[HSE06 hybrid DFT] Mn2GeSe4 olivine: calculated least direct gap = 1.46 eV
[r2SCAN + spin-orbit coupling] PtSi3As2 (space group #1), hole carriers (remark: The undoped crystal's own electrons and holes change the coefficient by 10 μV/K or more up to 10¹⁸ per cm³ at 600 K and up to 10¹⁹ at 900 K, and the second set's often at heavier doping and lower temperature too. Those values, of which some even have their sign reversed, hang on the gap, and on giving electrons and holes the same relaxation time. r2SCAN usually makes a gap too narrow. HSE06 gives these bands a gap of 0.76 eV): highest power factor over relaxation time (300 K) = 14 ×10¹⁰ W/(m K² s), highest power factor over relaxation time (600 K) = 35 ×10¹⁰ W/(m K² s), highest power factor over relaxation time (900 K) = 53 ×10¹⁰ W/(m K² s)
[r2SCAN meta-GGA] Hg4NaRb (space group #191): calculated band gap = 0.00 eV
[HSE06 hybrid DFT] ThSrBa2Se7 (space group #44): calculated least direct gap = 1.55 eV, calculated band gap with spin-orbit coupling = 1.49 eV, calculated least direct gap with spin-orbit coupling = 1.50 eV